Compound	Space group	Theory	Remark	Result
Au2V4C2N	P-3m1	r²SCAN	-	conventional cell volume 102.3 Å³; number of formula units Z 1; volume per atom 11.37 Å³
La2CoPtO6	R-3	r²SCAN	-	conventional cell volume (hexagonal axes) 373.2 Å³; number of formula units Z 3; volume per atom 12.44 Å³
CdPb4S3Se2	R3m	GGA-PBEsol	-	conventional cell volume (hexagonal axes, 30 atoms) 761.8 Å³
Al2GaN3	P-3m1	PET-OMAD-S (machine-learned potential)	-	conventional cell volume 52.01 Å³; number of formula units Z 1
Nb2ScLiO6	P4/mmm	PW91	-	conventional cell volume (Z = 1) 125.5 Å³; volume per atom 12.55 Å³
Ti3Po2O10	Pbcn	r²SCAN	-	conventional cell volume (60 atoms) 709.2 Å³
NaFeO2	C2/m	GGA-PBEsol	-	conventional cell volume 83.04 Å³; number of atoms in the cell 8; volume per atom 10.38 Å³
Cs3RbPd2Te2Se2	P1	r²SCAN	-	conventional cell volume 351.6 Å³; number of formula units Z 1
Ca2CuBe2P3	P63/mmc	r²SCAN+rVV10	-	conventional cell volume (16 atoms) 271.0 Å³; volume per atom 16.94 Å³
CsRbAgAs	P21/m	GGA-PBEsol	-	conventional cell volume (8 atoms) 268.9 Å³; volume per atom 33.61 Å³
2H-copper(I) aluminate	-	SCAN	-	conventional cell volume (Z = 2) 79.55 Å³
half-Heusler GaLiSi	-	LAK	-	conventional cell volume (12 atoms) 206.6 Å³
RhCsGe	P4/nmm	r²SCAN	-	conventional cell volume (6 atoms) 223.6 Å³
Au3Rb2CsAs2	C2/m	PET-MAD-S 1.6 (machine-learned potential)	-	conventional cell volume (Z = 2) 495.8 Å³; volume per atom 30.99 Å³
PuCuAgO5	C2/c	r²SCAN+U	-	conventional cell volume 460.5 Å³; number of formula units Z 4
yttrium orthotantalate	P-4m2	GGA-PBEsol	-	conventional cell volume (6 atoms) 67.22 Å³; volume per atom 11.20 Å³
hexagonal yttrium oxide sulfide	-	vdW-DF-cx	-	conventional cell volume 80.94 Å³; number of atoms in the cell 5
AlAuBa	P6_3/mmc	r²SCAN+rVV10	-	conventional cell volume 173.6 Å³; number of formula units Z 2
CeIrPt	Imma	LDA	-	conventional cell volume 212.8 Å³; number of formula units Z 4
PbGe2Si3C6	P31m	GFN1-xTB (tight binding)	-	conventional cell volume (12 atoms) 148.8 Å³
trigonal silver fulminate (AgNCO)	R-3	r²SCAN	-	conventional cell volume (hexagonal axes) 1191 Å³; number of formula units Z 18; volume per atom 16.54 Å³
Fe3CoLi2O6	C2	r²SCAN+U	-	conventional cell volume 224.6 Å³; number of atoms in the cell 24
HfScN2	R-3m	r²SCAN	-	conventional cell volume (hexagonal axes) 137.6 Å³; number of formula units Z 3
CuAg2Mg	I4/mmm	PET-OMAD-S (machine-learned potential)	-	conventional cell volume (Z = 2) 124.7 Å³; volume per atom 15.59 Å³
Cu4PdAs	F-43m	r²SCAN	-	conventional cell volume (24 atoms) 316.2 Å³
AuSr4	P2/m	GGA-PBEsol	-	conventional cell volume 228.8 Å³; number of atoms in the cell 5
ferrosoferric oxide	Cmcm	r²SCAN+U	-	conventional cell volume (28 atoms) 276.4 Å³
PdCuTe2	R3m	optB86b-vdW	-	conventional cell volume (hexagonal axes, Z = 3) 283.1 Å³; volume per atom 23.59 Å³
W4Rb4O13	Cmcm	r²SCAN	-	conventional cell volume 1160 Å³; number of atoms in the cell 84
Ni7Rh	Fm-3m	LDA	-	conventional cell volume (32 atoms) 337.0 Å³; volume per atom 10.53 Å³
Tl3NbS2Se2	Fmm2	MACE-MPA-0 (machine-learned potential)	doubtful: it relaxed to a cell whose proportions differ from the given one's by over 8%	conventional cell volume (Z = 4) 963.8 Å³; volume per atom 30.12 Å³
ordered AuGaSe1.5Te0.5	C2	HSE	-	conventional cell volume (16 atoms) 417.3 Å³